crystal  space group  method  result
monoclinic MgAg3ZnGa  P21/m, #11  r²SCAN  energy above the convex hull 52 meV per atom; cohesive energy of the solid 2.49 eV atom⁻¹; density of states at the Fermi level 0.25 per eV per atom; unenhanced Sommerfeld coefficient γ 3.48 mJ/(mol K²); theoretical density 7.86 g/cm3
monoclinic K3Hg2IrO6  C2/m, #12  r²SCAN  energy above the convex hull 39 meV per atom; cohesive energy of the solid 3.34 eV atom⁻¹; density of states at the Fermi level 0.05 per eV per atom; unenhanced Sommerfeld coefficient γ 1.4 mJ/(mol K²); theoretical density 7.39 g/cm3; ΔE_f with SOC -1.042 eV atom⁻¹
monoclinic Mg5Cu4  C2/m, #12  r²SCAN  energy above the convex hull 64 meV per atom; cohesive energy of the solid 2.72 eV atom⁻¹; density of states at the Fermi level 0.24 per eV per atom; unenhanced Sommerfeld coefficient γ 5.13 mJ/(mol K²); theoretical density 4.33 g/cm3
ScZrFeCu  F-43m  r²SCAN  energy above the convex hull 143 meV per atom; cohesive energy of the solid 4.64 eV atom⁻¹; density of states at the Fermi level 0.88 per eV per atom; unenhanced Sommerfeld coefficient γ 8.28 mJ/(mol K²); theoretical density 6.39 g/cm3
tetragonal Ba2AuGa3Sn4  P-4m2, #115  r²SCAN  energy above the convex hull 39 meV per atom; cohesive energy of the solid 3.39 eV atom⁻¹; density of states at the Fermi level 0.30 per eV per atom; unenhanced Sommerfeld coefficient γ 7.1 mJ/(mol K²); theoretical density 7.11 g/cm3; ΔE_f with SOC -0.484 eV atom⁻¹
monoclinic Cs3Cu8Se6  C2/m, #12  r²SCAN  energy above the convex hull 17 meV per atom; cohesive energy of the solid 3.41 eV atom⁻¹; density of states at the Fermi level 0.32 per eV per atom; unenhanced Sommerfeld coefficient γ 12.9 mJ/(mol K²); theoretical density 5.99 g/cm3
K3P2  C2/c  r2SCAN+rVV10  energy above the convex hull 39 meV per atom; cohesive energy of the solid 2.44 eV atom⁻¹; density of states at the Fermi level 0.68 per eV per atom; unenhanced Sommerfeld coefficient γ 7.95 mJ/(mol K²); theoretical density 2.03 g/cm3
orthorhombic SrCa2Rh6P6  Immm, #71  r²SCAN  energy above the convex hull 72 meV per atom; cohesive energy of the solid 4.96 eV atom⁻¹; density of states at the Fermi level 0.56 per eV per atom; unenhanced Sommerfeld coefficient γ 19.8 mJ/(mol K²); theoretical density 6.36 g/cm3
Pd2InSb  P21/c  r²SCAN  energy above the convex hull 6 meV per atom; cohesive energy of the solid 3.79 eV atom⁻¹; density of states at the Fermi level 0.25 per eV per atom; unenhanced Sommerfeld coefficient γ 2.36 mJ/(mol K²); theoretical density 9.53 g/cm3; ΔE_f with SOC -0.500 eV atom⁻¹
monoclinic TlV2O6  C2/m, #12  r²SCAN  energy above the convex hull 72 meV per atom; cohesive energy of the solid 5.25 eV atom⁻¹; density of states at the Fermi level 0.38 per eV per atom; unenhanced Sommerfeld coefficient γ 8.10 mJ/(mol K²); theoretical density 5.12 g/cm3; ΔE_f with SOC -2.071 eV atom⁻¹
orthorhombic MoPdPt  Imm2, #44  r²SCAN  energy above the convex hull 0.0 meV per atom; cohesive energy of the solid 5.39 eV atom⁻¹; density of states at the Fermi level 0.65 per eV per atom; unenhanced Sommerfeld coefficient γ 4.62 mJ/(mol K²); theoretical density 14.72 g/cm3; ΔE_f with SOC -0.251 eV atom⁻¹
monoclinic KAgMnBr5  C2/c, #15  r2SCAN+U+rVV10  energy above the convex hull 70 meV per atom; density of states at the Fermi level 0.11 per eV per atom; unenhanced Sommerfeld coefficient γ 2.08 mJ/(mol K²); theoretical density 4.02 g/cm3
tetragonal Mn2AuGa  P4/mmm, #123  r²SCAN  energy above the convex hull 25 meV per atom; cohesive energy of the solid 3.45 eV atom⁻¹; density of states at the Fermi level 0.36 per eV per atom; unenhanced Sommerfeld coefficient γ 3.44 mJ/(mol K²); theoretical density 10.09 g/cm3; ΔE_f with SOC -0.286 eV atom⁻¹
tetragonal MnAuZn2  I4/mmm, #139  r²SCAN  energy above the convex hull 33 meV per atom; cohesive energy of the solid 2.59 eV atom⁻¹; density of states at the Fermi level 0.28 per eV per atom; unenhanced Sommerfeld coefficient γ 2.60 mJ/(mol K²); theoretical density 10.64 g/cm3; ΔE_f with SOC -0.209 eV atom⁻¹
cubic MnNi4Pd  F-43m, #216  r²SCAN  energy above the convex hull 105 meV per atom; cohesive energy of the solid 4.40 eV atom⁻¹; density of states at the Fermi level 0.91 per eV per atom; unenhanced Sommerfeld coefficient γ 12.84 mJ/(mol K²); theoretical density 9.11 g/cm3
monoclinic Ni2GaP  P21/c, #14  r²SCAN  energy above the convex hull 17 meV per atom; cohesive energy of the solid 4.36 eV atom⁻¹; density of states at the Fermi level 0.32 per eV per atom; unenhanced Sommerfeld coefficient γ 3.00 mJ/(mol K²); theoretical density 7.29 g/cm3
BaPd5Sn3  Cmcm  r²SCAN  energy above the convex hull 1 meV per atom; cohesive energy of the solid 4.23 eV atom⁻¹; density of states at the Fermi level 0.40 per eV per atom; unenhanced Sommerfeld coefficient γ 8.55 mJ/(mol K²); theoretical density 8.73 g/cm3; ΔE_f with SOC -0.635 eV atom⁻¹
tetragonal La2Pd3AgSn4  P-4m2, #115  r²SCAN  energy above the convex hull 6 meV per atom; cohesive energy of the solid 4.38 eV atom⁻¹; density of states at the Fermi level 0.44 per eV per atom; unenhanced Sommerfeld coefficient γ 10.4 mJ/(mol K²); theoretical density 8.48 g/cm3; ΔE_f with SOC -0.771 eV atom⁻¹
MgPd5Bi  P4/mmm  r²SCAN  energy above the convex hull 10 meV per atom; cohesive energy of the solid 3.89 eV atom⁻¹; density of states at the Fermi level 0.35 per eV per atom; unenhanced Sommerfeld coefficient γ 5.81 mJ/(mol K²); theoretical density 10.41 g/cm3; ΔE_f with SOC -0.366 eV atom⁻¹
orthorhombic Nb3GaN  Cmcm, #63  r²SCAN  energy above the convex hull 8 meV per atom; cohesive energy of the solid 6.19 eV atom⁻¹; density of states at the Fermi level 0.45 per eV per atom; unenhanced Sommerfeld coefficient γ 5.35 mJ/(mol K²); theoretical density 8.29 g/cm3
monoclinic Th4GeAsS2  P2/m, #10  r2SCAN+rVV10  energy above the convex hull 3 meV per atom; cohesive energy of the solid 6.51 eV atom⁻¹; density of states at the Fermi level 0.57 per eV per atom; unenhanced Sommerfeld coefficient γ 10.80 mJ/(mol K²); theoretical density 9.33 g/cm3; ΔE_f with SOC -1.673 eV atom⁻¹
orthorhombic MnNi6Rh5  Immm, #71  r²SCAN  energy above the convex hull 48 meV per atom; cohesive energy of the solid 4.90 eV atom⁻¹; density of states at the Fermi level 0.85 per eV per atom; unenhanced Sommerfeld coefficient γ 24.1 mJ/(mol K²); theoretical density 10.28 g/cm3
CaMo6Se8  R-3  r²SCAN  energy above the convex hull 6 meV per atom; cohesive energy of the solid 4.57 eV atom⁻¹; density of states at the Fermi level 0.55 per eV per atom; unenhanced Sommerfeld coefficient γ 19.5 mJ/(mol K²); theoretical density 6.53 g/cm3
orthorhombic La2Rh2Cu  Immm, #71  r²SCAN  energy above the convex hull 52 meV per atom; cohesive energy of the solid 5.14 eV atom⁻¹; density of states at the Fermi level 0.60 per eV per atom; unenhanced Sommerfeld coefficient γ 7.00 mJ/(mol K²); theoretical density 8.56 g/cm3
Mg2NiPdGe2  Ibam  r²SCAN  energy above the convex hull 55 meV per atom; cohesive energy of the solid 3.71 eV atom⁻¹; density of states at the Fermi level 0.50 per eV per atom; unenhanced Sommerfeld coefficient γ 7.14 mJ/(mol K²); theoretical density 5.97 g/cm3
hexagonal YRh3Cu2  P6/mmm, #191  r²SCAN  energy above the convex hull 81 meV per atom; cohesive energy of the solid 5.02 eV atom⁻¹; density of states at the Fermi level 0.86 per eV per atom; unenhanced Sommerfeld coefficient γ 12.24 mJ/(mol K²); theoretical density 9.18 g/cm3
Mg5ZnIn4  P4/mmm  r²SCAN  energy above the convex hull 24 meV per atom; cohesive energy of the solid 2.08 eV atom⁻¹; density of states at the Fermi level 0.34 per eV per atom; unenhanced Sommerfeld coefficient γ 7.9 mJ/(mol K²); theoretical density 4.96 g/cm3
trigonal La3Zn2Ge  P-3m1, #164  r²SCAN  energy above the convex hull 78 meV per atom; cohesive energy of the solid 3.62 eV atom⁻¹; density of states at the Fermi level 0.96 per eV per atom; unenhanced Sommerfeld coefficient γ 13.50 mJ/(mol K²); theoretical density 6.47 g/cm3
cubic YNi7O12  Im-3, #204  r2SCAN+U  energy above the convex hull 72 meV per atom; density of states at the Fermi level 0.15 per eV per atom; unenhanced Sommerfeld coefficient γ 7.2 mJ/(mol K²); theoretical density 6.18 g/cm3
cubic ReTcO6  Fm-3m, #225  r²SCAN  energy above the convex hull 4 meV per atom; cohesive energy of the solid 5.47 eV atom⁻¹; density of states at the Fermi level 0.24 per eV per atom; unenhanced Sommerfeld coefficient γ 4.56 mJ/(mol K²); theoretical density 6.03 g/cm3; ΔE_f with SOC -1.611 eV atom⁻¹
monoclinic MgIrGa3  P21/m, #11  r²SCAN  energy above the convex hull 107 meV per atom; cohesive energy of the solid 3.80 eV atom⁻¹; density of states at the Fermi level 0.26 per eV per atom; unenhanced Sommerfeld coefficient γ 3.10 mJ/(mol K²); theoretical density 8.38 g/cm3; ΔE_f with SOC -0.325 eV atom⁻¹
La2MnRh3P4  P-4m2  r²SCAN  energy above the convex hull 18 meV per atom; cohesive energy of the solid 5.29 eV atom⁻¹; density of states at the Fermi level 0.36 per eV per atom; unenhanced Sommerfeld coefficient γ 8.5 mJ/(mol K²); theoretical density 7.36 g/cm3